B$_{4}$C in Cm, no. 8, on the r2SCAN structure
functional: an optimally tuned hybrid
theoretical E$_{g}$^dir: 4.44 eV
expt.: B4C (R-3m): band gap = 2.09 eV (optical measurements)